DFT results

Crystal, Symmetry, Case, Method, Remark, Result
Sc3Au3Sb4, I-43d, -, r²SCAN shifted to the HSE06 gap, -, α_dir(589 nm) 72 per μm; ideal solar cell efficiency for a 0.5 μm thick absorber with direct absorption only 21.0 %
CoTi4Ge, No. 124, -, r2SCAN, -, ρ_calc 5.73 g cm⁻³
Mn3Si, Pm-3m, -, PBEsol, without LO-TO splitting, highest-frequency Γ mode without LO–TO splitting 376 cm^-1
Y6Ca2BaO12, No. 174, -, r2SCAN, -, 298 K rms displacement ⟨u_c²⟩^(1/2) of oxygen atoms 0.077 Å; rms thermal displacement of O atoms normal to the c axis at 298 K 0.089 Å
RbSnAlF6, P1, -, AM05, doubtful: it includes the strain energy of another functional's geometry, formation enthalpy -2.89 eV/atom
PtCs2I4, No. 123, -, HSE06, -, calculated band-gap energy 2.43 eV
SbSeBr, No. 156, -, r²SCAN+D3(BJ), -, calculated minimum vertical band gap 1.127 eV
ScBi2AgS5, No. 36, -, r²SCAN shifted to the HSE06 gap with spin–orbit coupling, -, "a-axis refractive index at 589 nm 3.75; RI at 589 nm (along b) 4.28; n (E ∥ c, λ = 589 nm) 3.59"
Nd3InC, Pm-3m, electrons, r²SCAN with spin–orbit coupling, "The undoped crystal's own electrons and holes change the coefficient by 10 μV/K or more up to 10²¹ per cm³ at 300 K, up to 10²¹ at 600 K and up to 10²¹ at 900 K, and the second set's often at heavier doping and lower temperature too. Those values, of which some even have their sign reversed, hang on the overlap, and on giving electrons and holes the same relaxation time. r2SCAN can close a real gap. In the DFT code and without spin-orbit coupling, HSE06 gives these bands no gap", (S²σ/τ)_max at room temperature 4.5 ×10¹⁰ W/(m K² s); (S²σ/τ)_max at T = 600 K 7.2 ×10¹⁰ W/(m K² s); (S²σ/τ)_max at T = 900 K 4.0 ×10¹⁰ W/(m K² s)
LiNa2F4, Fd-3m, -, r2SCAN, -, "near-Fermi-level density of states (DOS, window half-width ≈ 0.4 eV) 1.768 states/eV per atom"
MoSrON2, No. 1, -, r²SCAN with spin–orbit coupling, -, spin splitting ΔE_VB 0.00 meV; conduction-band spin splitting 5 meV
BeHg3S4(102) slab, No. 121, "S-terminated, with Hg3BeS2 beneath", r2SCAN, -, specific surface energy 0.30 J m⁻²